Calculated properties

We ran r2SCAN+rVV10 on Ba3Sn2P4 (P2_1/c, No. 14) and found that its E_form is -0.96 eV/atom.

We ran r2SCAN on Cu2ZnO4 (I4_1/amd, No. 141) and found that its E_form is -0.90 eV/atom.

We ran r2SCAN on Sr5Nb4O15 (P-3m1, No. 164) and found that its E_form is -3.20 eV/atom.

We ran r2SCAN+rVV10 on C4H5N3 (C2/c) and found that its E_form is -0.04 eV/atom.

We ran r2SCAN on Ca2Au7In (P-4m2, No. 115) and found that its E_form is -0.51 eV/atom.

We ran HSE06 on Hf2Co2SiGe3 (Amm2, No. 38) and found that its E_form is -0.29 eV/atom.

When NiPdPt (Cmcm) is calculated with r2SCAN, the E_form is -0.05 eV/atom.

When InSnCrH6 (P-6m2, No. 187) is calculated with LDA (remark: doubtful: it includes the strain energy of another functional's geometry), the E_form is 0.17 eV/atom.

We ran rVV10 on FeCuAl (P4/nmm, No. 129) (remark: doubtful: it includes the strain energy of another functional's geometry) and found that its E_form is -0.22 eV/atom.

When Sr4PdAu3Zn4 (Pm, No. 6) is calculated with PET-OMat-S (machine-learned potential), the E_form is -0.59 eV/atom.

When HfZr4C4As (I4/mmm, No. 139) is calculated with r2SCAN, the E_form is -0.92 eV/atom.

When NaPdAuO4 (Imma, No. 74) is calculated with r2SCAN, the E_form is -0.63 eV/atom.